Simulation summary

Crystal & Symmetry & Theory & Result \\
\hline
Ba2La3Si7 & P-62m & r2SCAN & conventional cell volume 312.6 Å³; number of atoms in the cell 12 \\
Sr$_2$ZrPbO$_6$ & Amm2 & SevenNet-0 (machine-learned potential) & unit cell volume 307.6 Å³; number of atoms in the cell 20 \\
Hf$_3$GaN$_2$ & Immm & r2SCAN & unit cell volume (12 atoms) 170.3 Å³; volume per atom 14.19 Å³ \\
pyrophyllite dehydroxylate (Al$_2$Si$_4$O$_{11}$) & - & SevenNet-l3i5+D3(BJ) (machine-learned potential) & cell volume V 223.0 Å³; number of formula units Z 1 \\
Hg$_4$Po$_3$Te & Pm & r2SCAN+rVV10 & conventional cell volume 267.1 Å³; number of formula units Z 1 \\
ScMgGa & P-62m & PBE & volume of the unit cell 181.8 Å³; number of formula units Z 3 \\
BaPb$_3$ & R-3m & PBE+D3(BJ) & unit cell volume (hexagonal axes) 1231 Å³; number of atoms in the cell 36; volume per atom 34.20 Å³ \\
La$_2$AcPuO$_8$ & P2/m & r2SCAN+U & cell volume V 182.8 Å³; number of atoms in the cell 12 \\